Computed values

Y3Au3Bi4 (I-43d), yttrium antisite on the gold site (Y_Au) by r2SCAN+rVV10 with HSE06 band edges => free-to-bound emission linewidth at 300 K (electron capture in charge state +2) 0.17 eV
Ga2TeS2 (Cc), Mg on Ga's site, site 4a at 0.15 0.41 0.48 by r2SCAN+rVV10 with HSE06 band edges (remark: further charges may be stable) => free-to-bound emission linewidth at 300 K (electron capture in charge state 0) 0.33 eV
IrPTe (Pbca), vacancy on the iridium sublattice (V_Ir) by r2SCAN with HSE06 band edges (remark: further charges may be stable) => PL band width W(300 K) for hole capture by the -1 state 0.18 eV